First-principles data

Q: What does DFT (r2SCAN) give for PrRe2 in P63/mmc?
A: The absorption cross section per unit volume of a small sphere in water from 400 to 700 nm is 12 μm²/μm³ and the absorption cross section per unit volume of a small sphere in water from 700 to 1350 nm is 3.2 μm²/μm³.

Q: What does DFT (r2SCAN) give for Y₂CuIn in P4/mmm?
A: The absorption cross section per unit volume of a small sphere in water from 400 to 700 nm is 16 μm²/μm³ and the absorption cross section per unit volume of a small sphere in water from 700 to 1350 nm is 6.1 μm²/μm³.

Q: What does r2SCAN+rVV10 give for Ca₂Sb in P4/nmm?
A: The absorption cross section per unit volume of a small sphere in water from 400 to 700 nm is 7.3 μm²/μm³ and the absorption cross section per unit volume of a small sphere in water from 700 to 1350 nm is 3.3 μm²/μm³.

Q: What does r2SCAN+rVV10 give for LaMg5Sb4 in P-3m1?
A: The absorption cross section per unit volume of a small sphere in water from 400 to 700 nm is 5.7 μm²/μm³ and the absorption cross section per unit volume of a small sphere in water from 700 to 1350 nm is 2.8 μm²/μm³.

Q: What does DFT (r2SCAN) give for La₂Pt₂In in P4/mbm?
A: The absorption cross section per unit volume of a small sphere in water from 400 to 700 nm is 17 μm²/μm³ and the absorption cross section per unit volume of a small sphere in water from 700 to 1350 nm is 7.5 μm²/μm³.

Task: estimate the r2SCAN+U result for Sr₃Mn₂IrO₉ in P-3m1.
Answer: absorption cross section per unit volume of a small sphere in water from 400 to 700 nm 25 μm²/μm³ and absorption cross section per unit volume of a small sphere in water from 700 to 1350 nm 7.3 μm²/μm³

Task: estimate the DFT (r2SCAN) result for TaNiCu in P-6m2.
Answer: absorption cross section per unit volume of a small sphere in water from 400 to 700 nm 9.0 μm²/μm³ and absorption cross section per unit volume of a small sphere in water from 700 to 1350 nm 5.2 μm²/μm³

Q: What does DFT (r2SCAN) give for W₂RhPt₂ in C2/m?
A: The absorption cross section per unit volume of a small sphere in water from 400 to 700 nm is 9.6 μm²/μm³ and the absorption cross section per unit volume of a small sphere in water from 700 to 1350 nm is 3.2 μm²/μm³.

Q: What does DFT (r2SCAN) give for Ni₉Sn₂Te in P4/mmm?
A: The absorption cross section per unit volume of a small sphere in water from 400 to 700 nm is 21 μm²/μm³ and the absorption cross section per unit volume of a small sphere in water from 700 to 1350 nm is 3.1 μm²/μm³.

Task: estimate the DFT (r2SCAN) result for PdPt4Cu4 in I4/mmm.
Answer: absorption cross section per unit volume of a small sphere in water from 400 to 700 nm 17 μm²/μm³ and absorption cross section per unit volume of a small sphere in water from 700 to 1350 nm 3.2 μm²/μm³

Task: estimate the DFT (r2SCAN) result for WNi₆Rh in I4/mmm.
Answer: absorption cross section per unit volume of a small sphere in water from 400 to 700 nm 9.4 μm²/μm³ and absorption cross section per unit volume of a small sphere in water from 700 to 1350 nm 2.8 μm²/μm³

Q: What does DFT (r2SCAN) give for NdIrGe₂ in Immm?
A: The absorption cross section per unit volume of a small sphere in water from 400 to 700 nm is 12 μm²/μm³ and the absorption cross section per unit volume of a small sphere in water from 700 to 1350 nm is 6.9 μm²/μm³.

Task: estimate the DFT (r2SCAN) result for ordered TaW₀.₅Mo₁.₅ in Cmmm.
Answer: absorption cross section per unit volume of a small sphere in water from 400 to 700 nm 12 μm²/μm³ and absorption cross section per unit volume of a small sphere in water from 700 to 1350 nm 4.2 μm²/μm³

Task: estimate the DFT (r2SCAN) result for La₂NiGa₂ in C2/m.
Answer: absorption cross section per unit volume of a small sphere in water from 400 to 700 nm 17 μm²/μm³ and absorption cross section per unit volume of a small sphere in water from 700 to 1350 nm 5.9 μm²/μm³

Task: estimate the r2SCAN+rVV10 result for TiBi in P4/nmm.
Answer: absorption cross section per unit volume of a small sphere in water from 400 to 700 nm 13 μm²/μm³ and absorption cross section per unit volume of a small sphere in water from 700 to 1350 nm 5.3 μm²/μm³

Task: estimate the DFT (r2SCAN) result for CaMoRuP₂ in I-4m2.
Answer: absorption cross section per unit volume of a small sphere in water from 400 to 700 nm 16 μm²/μm³ and absorption cross section per unit volume of a small sphere in water from 700 to 1350 nm 7.2 μm²/μm³

Q: What does DFT (r2SCAN) give for SrPdGaAl in R3m?
A: The absorption cross section per unit volume of a small sphere in water from 400 to 700 nm is 30 μm²/μm³ and the absorption cross section per unit volume of a small sphere in water from 700 to 1350 nm is 6.9 μm²/μm³.

Task: estimate the DFT (r2SCAN) result for YCu₄Al₈Si in I4/mmm.
Answer: absorption cross section per unit volume of a small sphere in water from 400 to 700 nm 10 μm²/μm³ and absorption cross section per unit volume of a small sphere in water from 700 to 1350 nm 6.8 μm²/μm³

Q: What does DFT (r2SCAN) give for ScHfAs₂ in R-3m?
A: The absorption cross section per unit volume of a small sphere in water from 400 to 700 nm is 13 μm²/μm³ and the absorption cross section per unit volume of a small sphere in water from 700 to 1350 nm is 13 μm²/μm³.

Q: What does DFT (r2SCAN) give for La₂MgRh₃P₄ in P-4m2?
A: The absorption cross section per unit volume of a small sphere in water from 400 to 700 nm is 16 μm²/μm³ and the absorption cross section per unit volume of a small sphere in water from 700 to 1350 nm is 8.6 μm²/μm³.

Task: estimate the DFT (r2SCAN) result for YbIr₃B₂ in P6/mmm.
Answer: absorption cross section per unit volume of a small sphere in water from 400 to 700 nm 11 μm²/μm³ and absorption cross section per unit volume of a small sphere in water from 700 to 1350 nm 6.5 μm²/μm³

Task: estimate the DFT (r2SCAN) result for Hf₂Pd₃Au₃ in R32.
Answer: absorption cross section per unit volume of a small sphere in water from 400 to 700 nm 11 μm²/μm³ and absorption cross section per unit volume of a small sphere in water from 700 to 1350 nm 3.2 μm²/μm³

Task: estimate the DFT (r2SCAN) result for AgAl₅ in Pmmm.
Answer: absorption cross section per unit volume of a small sphere in water from 400 to 700 nm 5.0 μm²/μm³ and absorption cross section per unit volume of a small sphere in water from 700 to 1350 nm 1.2 μm²/μm³

Task: estimate the DFT (r2SCAN) result for BaSrMg2 in Fm-3m.
Answer: absorption cross section per unit volume of a small sphere in water from 400 to 700 nm 31 μm²/μm³ and absorption cross section per unit volume of a small sphere in water from 700 to 1350 nm 11 μm²/μm³